[WC] hcp Li in P63/mmc: unit cell volume (2 atoms) = 40.60 Å³
[r2SCAN] CdCa3O4 in Cmmm, no. 65: unit cell volume (Z = 2) = 216.6 Å³
[r2SCAN] Ti4Fe2In5 in P2/m: unit cell volume = 201.1 Å³, number of formula units Z = 1
[r2SCAN] copper trifluoride (CuF3) in R-3c, no. 167: unit cell volume (hexagonal axes) = 284.2 Å³, number of formula units Z = 6
[r2SCAN] Al4ZnCoTi in P4/mmm, no. 123: volume of the conventional unit cell = 103.5 Å³, number of formula units Z = 1
[PBEsol] dialuminium titanium pentaoxide (Al2TiO5) in Pnnm, no. 58: volume of the conventional unit cell (32 atoms) = 375.3 Å³
[r2SCAN] Cs2SICl3Br2 in Fmm2, no. 42: unit cell volume (36 atoms) = 1240 Å³
[r2SCAN] LaIr2 in Fd-3m: unit cell volume (Z = 8) = 457.0 Å³
[r2SCAN] Ge3VO7(OH) in Pm: unit cell volume = 117.4 Å³, number of formula units Z = 1
[PBEsol] antiperovskite Ca3NBi in Pm-3m: unit cell volume (5 atoms) = 114.0 Å³
[r2SCAN] palmierite-type Nb2Ba3O8 in R-3m, no. 166: cell volume V (hexagonal axes) = 678.9 Å³, number of atoms in the cell = 39
[r2SCAN] Al4Li3La2Mg in P-4m2, no. 115: unit cell volume = 225.0 Å³, number of atoms in the cell = 10
[r2SCAN] AgCNS in C2/c: unit cell volume = 570.2 Å³, number of formula units Z = 8
[MACE-MPA-0 (machine-learned potential)] cubic perovskite AlBiO3: volume of the unit cell (Z = 1) = 55.16 Å³
[PBEsol] Ge6S2SeTe3 in C2/m, no. 12: unit cell volume = 541.4 Å³, number of formula units Z = 2
[r2SCAN+rVV10] In2ZnTeSe3 in P2/m, no. 10: cell volume V (14 atoms) = 391.4 Å³
[MACE-MPA-0 (machine-learned potential)] VNbCaO6 in P1, no. 1: cell volume V = 122.6 Å³, number of atoms in the cell = 9
[PBE+U] CoSm2O4 in Cmce, no. 64: unit cell volume (Z = 4) = 368.8 Å³
[rev-vdW-DF2] MoTaTe4 in P-6m2, no. 187: conventional cell volume = 156.5 Å³, number of atoms in the cell = 6
[LDA] Zr3HfO8 in P4/mmm: volume of the unit cell = 126.6 Å³, number of formula units Z = 1, volume per atom = 10.55 Å³
[r2SCAN] Sc4Ga3Si5 in Cm: volume of the conventional unit cell (24 atoms) = 415.9 Å³
[HSE06] ZnPd in Pmmn, no. 59: conventional cell volume (Z = 2) = 58.58 Å³
[PBEsol] ZrAl2BaO6 in P2_1/c, no. 14: cell volume (20 atoms) = 271.8 Å³
[r2SCAN] Al2NbTi in I-4m2, no. 119: unit cell volume (8 atoms) = 131.6 Å³
[PBEsol] triiron silicide (Fe3Si) in Fm-3m, no. 225: cell volume V = 169.1 Å³, number of atoms in the cell = 16
[PBEsol] Hg4Zn2SSe5 in P3m1, no. 156: volume of the conventional unit cell = 314.2 Å³, number of atoms in the cell = 12
[rev-vdW-DF2] Al3InSe4 in Cm: cell volume (16 atoms) = 418.5 Å³
[PBEsol] Mg3PBrI2 in Pm, no. 6: volume of the conventional unit cell (Z = 1) = 227.0 Å³
[PBEsol] hafnium silicon selenide (HfSiSe) in P4/nmm, no. 129: volume of the unit cell (6 atoms) = 105.4 Å³, volume per atom = 17.57 Å³
[PBEsol] GaLiK2F6 in Fm-3m, no. 225: cell volume V = 501.9 Å³, number of formula units Z = 4
[r2SCAN+rVV10] C14H15ClN2OPd in P-1, no. 2: unit cell volume (Z = 2) = 689.5 Å³, volume per atom = 10.14 Å³
[PBEsol] V2CO in R-3m: cell volume (hexagonal axes, 12 atoms) = 108.1 Å³, volume per atom = 9.009 Å³